DFT results

Compound & Symmetry & Theory & Cell volume V [Å³] & Number of atoms in the cell & Volume per atom [Å³] \\
\hline
Fe5Sn & Cmmm & r2SCAN & 159.6 & 12 & 13.30 \\